DFT results

AgPS3 (space group C2/m, monoclinic), hole-type charge carriers; HSE06 with spin–orbit coupling; thermoelectric power at 900 K and a carrier density of 1e+18 cm⁻³ 786 uV/K; thermoelectric power at 900 K and a carrier density of 1e+19 cm⁻³ 588 uV/K; thermoelectric power at 900 K and a carrier density of 1e+20 cm⁻³ 390 uV/K; thermoelectric power at 900 K and a carrier density of 1e+21 cm⁻³ 192 uV/K
P2Se6Sn2 (space group P21/c, monoclinic), electrons in the conduction band; HSE06 with spin–orbit coupling; thermoelectric power at 900 K and a carrier density of 1e+18 cm⁻³ -623 uV/K; thermoelectric power at 900 K and a carrier density of 1e+19 cm⁻³ -425 uV/K; thermoelectric power at 900 K and a carrier density of 1e+20 cm⁻³ -228 uV/K; thermoelectric power at 900 K and a carrier density of 1e+21 cm⁻³ -63 uV/K
AgGaP2S6 (space group C2, monoclinic), electrons in the conduction band; HSE06 with spin–orbit coupling; thermoelectric power at 900 K and a carrier density of 1e+18 cm⁻³ -549 uV/K; thermoelectric power at 900 K and a carrier density of 1e+19 cm⁻³ -354 uV/K; thermoelectric power at 900 K and a carrier density of 1e+20 cm⁻³ -184 uV/K; thermoelectric power at 900 K and a carrier density of 1e+21 cm⁻³ -89 uV/K
HP-KB3O5 (space group C2/c), electrons; r2SCAN with spin–orbit coupling; thermoelectric power at 900 K and a carrier density of 1e+18 cm⁻³ -582 uV/K; thermoelectric power at 900 K and a carrier density of 1e+19 cm⁻³ -385 uV/K; thermoelectric power at 900 K and a carrier density of 1e+20 cm⁻³ -197 uV/K